Computed values

CaNbSbO6 [P-31c], 300 K; DFT-r2SCAN; cubic force at classical thermal amplitudes (% of harmonic): 14; 4ph percentage of the scattering rate of heat-carrying modes: 6; percent of lattice heat conduction due to interband phonon tunneling: 6
Ba13Mg2 [P-1]; DFT-r2SCAN; shear modulus: 5.6 GPa; Young's modulus E: 13.9 GPa; Poisson coefficient: 0.24; mass per unit volume: 3.34 g/cc; inverse volume compressibility: 8.8 GPa; A^U: 0.49
V11Co [Immm]; DFT-r2SCAN; shear modulus: 46.3 GPa; Young's modulus E: 128 GPa; Poisson coefficient: 0.39; mass per unit volume: 6.64 g/cc; inverse volume compressibility: 188 GPa; A^U: 1.3
CsNpV2O8 [C2/m]; r²SCAN+U; ΔEf: -2.63 eV atom⁻¹
Bi2SnTe4 [R-3m]; r²SCAN+rVV10 shifted to the HSE06 gap; long-wavelength limit of the optical refractive index n∞: 5.44; ion-clamped dielectric constant: 29.6; n(589 nm): 5.07; optical anisotropy Δn in the long-wavelength limit: 0.259; birefringence at 589 nm: 0.381; lowest photon energy with direct absorption coefficient α_dir ≥ 1 μm⁻¹: 1.01 eV
marcasite-type RuN2; DFT-r2SCAN; centroid of the Ru-projected phonon DOS: 212 1/cm; centroid of the N-projected phonon DOS: 595 1/cm
amorphous Zn55Sn30Ga15 oxide; r²SCAN+rVV10 (remark: a learned potential made the glass); harmonic heat capacity at 500 K: 0.514 J g⁻¹ K⁻¹; harmonic heat capacity at 600 K: 0.529 J g⁻¹ K⁻¹
F-43m ZnTe(110) on a Pnma LaLuO3(001) substrate; r²SCAN+rVV10; work of separation (WoS): 1.22 J m-2; minimum atom–atom distance between film and substrate: 1.95 angstrom; dipole potential step across the interface: 1.29 eV
La5Ag4Zn [P4/mmm]; DFT-r2SCAN; average atomic basin volume of lanthanum from Bader analysis: 25.1 Å^3; average atomic basin volume of silver from Bader analysis: 30.6 Å^3; average atomic basin volume of zinc from Bader analysis: 27.1 Å^3
β-Ga2O3, Li interstitial (Li(i)); DFT-HSE06; donor level (+1/0) above Ev: 4.18 eV; donor level (+1/0) below Ec: 0.03 eV
Mo3Co3Pt [R3m], external pressure of 8 GPa; DFT-r2SCAN; DOS within ~0.2 eV of EF: 0.873 states/eV per atom; spin polarization near EF: -27.04 %; maximum atom-resolved spin moment: 1.719 μB
BiPd2F11 [I4/mcm]; DFT-r2SCAN; shear modulus: 38.6 GPa; Young's modulus E: 101 GPa; Poisson coefficient: 0.30; mass per unit volume: 5.30 g/cc; inverse volume compressibility: 85.1 GPa; A^U: 0.61
KYGeSe4 [P2_1]; r²SCAN+rVV10; energy above the ground-state hull: 0.0 meV atom⁻¹; E_coh per atom: 4.19 eV atom⁻¹; mass per unit volume: 4.37 g/cc
LiNiCl4 [P-1]; r²SCAN+U+rVV10; max. atomic-sphere spin moment ms: 1.19 μB
Mg3TeSe2 [Cc], Se vacancy, site 4a at 0.39 0.25 0.63; DFT-HSE06; transition level (+2/0) above Ev: 1.68 eV; transition level (+2/0) below Ec: 1.57 eV; acceptor level (0/-1) above Ev: 3.12 eV; acceptor level (0/-1) below Ec: 0.12 eV
VF3 [Pnma]; GAM; DOS within ~0.4 eV of EF: 0.696 states/eV per atom; spin polarization near EF: 100 %; maximum atom-resolved spin moment: 1.949 μB